compound & symmetry & functional & result \\
\hline
C10H8N6 & P21 & r²SCAN+rVV10 & elastic constant (C44) 24.5 GPa; elastic constant (C55) 1.7 GPa; elastic constant (C66) 5.6 GPa; elastic constant (C15) 0.0 GPa; elastic constant (C25) 1.1 GPa; elastic constant (C35) 0.1 GPa \\
monoclinic Ca$_3$Fe$_2$Ge$_4$ & C2/m & r2SCAN meta-GGA & elastic constant (C46) -3.7 GPa \\
BaAgB3S6 & Cc & r2SCAN meta-GGA & elastic constant (C11) 64.6 GPa; elastic constant (C12) 29.3 GPa; elastic constant (C13) 19.5 GPa; elastic constant (C22) 68.6 GPa; elastic constant (C23) 17.3 GPa; elastic constant (C33) 21.2 GPa \\
orthorhombic CsCuO & Cmcm & r²SCAN+rVV10 & elastic constant (C11) 53.7 GPa; elastic constant (C12) 23.2 GPa; elastic constant (C13) 17.0 GPa; elastic constant (C22) 26.9 GPa; elastic constant (C23) 9.6 GPa; elastic constant (C33) 52.8 GPa \\
orthorhombic BaPb & Cmcm & r2SCAN meta-GGA & elastic constant (C11) 53.6 GPa; elastic constant (C12) 16.8 GPa; elastic constant (C13) 18.0 GPa; elastic constant (C22) 45.4 GPa; elastic constant (C23) 14.3 GPa; elastic constant (C33) 48.1 GPa \\
triclinic Rb$_2$NaNpF$_6$ & P$\bar{1}$ & r2SCAN meta-GGA & elastic constant (C44) 17.0 GPa; elastic constant (C55) 5.4 GPa; elastic constant (C66) 6.9 GPa; elastic constant (C14) -4.4 GPa; elastic constant (C15) 0.8 GPa; elastic constant (C16) 0.0 GPa \\
CsSmGeS4 & P212121 & r²SCAN+rVV10 & elastic constant (C11) 51.8 GPa; elastic constant (C12) 14.8 GPa; elastic constant (C13) 10.3 GPa; elastic constant (C22) 67.0 GPa; elastic constant (C23) 10.7 GPa; elastic constant (C33) 47.1 GPa \\
ZrNbB2 & Amm2 & r2SCAN meta-GGA & elastic constant (C11) 481 GPa; elastic constant (C12) 115 GPa; elastic constant (C13) 122 GPa; elastic constant (C22) 428 GPa; elastic constant (C23) 130 GPa; elastic constant (C33) 342 GPa \\
triclinic CsBiCl$_{14}$ & P1 & r²SCAN+rVV10 & elastic constant (C44) 1.4 GPa; elastic constant (C55) 2.6 GPa; elastic constant (C66) 3.0 GPa; elastic constant (C14) -0.5 GPa; elastic constant (C15) 1.6 GPa; elastic constant (C16) -0.3 GPa \\
tetragonal BaLaMg$_2$Rh & P4/mmm & r2SCAN meta-GGA & elastic constant (C11) 73.8 GPa; elastic constant (C12) 7.1 GPa; elastic constant (C13) 21.7 GPa; elastic constant (C33) 133 GPa; elastic constant (C44) 18.2 GPa; elastic constant (C66) 10.0 GPa \\
tetragonal SrCa$_4$Mg & P4/mmm & r2SCAN meta-GGA & elastic constant (C11) 30.1 GPa; elastic constant (C12) 10.9 GPa; elastic constant (C13) 15.7 GPa; elastic constant (C33) 22.0 GPa; elastic constant (C44) 16.6 GPa; elastic constant (C66) 13.1 GPa \\
orthorhombic In$_5$As$_3$S$_3$ & Pmm2 & r²SCAN+rVV10 & elastic constant (C11) 83.3 GPa; elastic constant (C12) 12.2 GPa; elastic constant (C13) 26.3 GPa; elastic constant (C22) 76.4 GPa; elastic constant (C23) 26.1 GPa; elastic constant (C33) 46.8 GPa \\